| formula | symmetry | method | result |
|---|---|---|---|
| TaNiBiO₆ | P4₂nm, No. 102 | r2SCAN+U | root-mean-square displacement of Bi along one axis at 298 K 0.062 Å; root-mean-square displacement of Ni along one axis at 298 K 0.067 Å; root-mean-square displacement of Ta along one axis at 298 K 0.064 Å; root-mean-square displacement of O along one axis at 298 K 0.080 Å |
| CaPO₃ | P2₁/c, No. 14 | r²SCAN | root-mean-square displacement of Ca along one axis at 298 K 0.098 Å; root-mean-square displacement of P along one axis at 298 K 0.091 Å; root-mean-square displacement of O along one axis at 298 K 0.114 Å |
| MgPd2 | Pnma | r²SCAN | root-mean-square displacement of Mg along one axis at 298 K 0.093 Å; root-mean-square displacement of Pd along one axis at 298 K 0.085 Å |
| IrP₂ | P2₁/c, No. 14 | r²SCAN | root-mean-square displacement of Ir along one axis at 298 K 0.045 Å; root-mean-square displacement of P along one axis at 298 K 0.054 Å |
| CrMn₃S₆ | R-3, No. 148 | r²SCAN | root-mean-square displacement of Mn along one axis at 298 K 0.092 Å; root-mean-square displacement of Cr along one axis at 298 K 0.094 Å; root-mean-square displacement of S along one axis at 298 K 0.101 Å |
| Mg₂Cu₃SbO₆ | R-3c, No. 167 | r²SCAN | root-mean-square displacement of Cu along one axis at 298 K 0.106 Å; root-mean-square displacement of Mg along one axis at 298 K 0.076 Å; root-mean-square displacement of Sb along one axis at 298 K 0.058 Å; root-mean-square displacement of O along one axis at 298 K 0.074 Å |
| cristobalite SiO₂ | P4₁2₁2, No. 92 | r²SCAN | root-mean-square displacement of Si along one axis at 298 K 0.087 Å; root-mean-square displacement of O along one axis at 298 K 0.127 Å |
| ordered Cd₀.₅Zn₀.₅Se₀.₅S₀.₅ | P3m1, No. 156 | r²SCAN | root-mean-square displacement of Cd along one axis at 298 K 0.137 Å; root-mean-square displacement of Zn along one axis at 298 K 0.119 Å; root-mean-square displacement of Se along one axis at 298 K 0.120 Å; root-mean-square displacement of S along one axis at 298 K 0.102 Å |